First-principles data

We ran Boltzmann equation in r2SCAN+U on K2Cu3(SeO3)4 [No. 2] (remark: without scattering by spins) and found that its ratio of maximum to minimum directional lattice thermal conductivity at room temperature from the Boltzmann transport equation with r2SCAN+U is 3.34, its lattice thermal conductivity along the least conductive direction at room temperature (BTE, r2SCAN+U) is 0.76 W/m-K and its average lattice thermal conductivity at room temperature (r2SCAN+U) is 1.40 W/m-K.

We ran Boltzmann equation in r2SCAN+U on FeGa2O4 [Imma] (remark: without scattering by spins) and found that its ratio of maximum to minimum directional lattice thermal conductivity at room temperature from the Boltzmann transport equation with r2SCAN+U is 1.05, its lattice thermal conductivity along the least conductive direction at room temperature (BTE, r2SCAN+U) is 21.11 W/m-K and its average lattice thermal conductivity at room temperature (r2SCAN+U) is 21.5 W/m-K.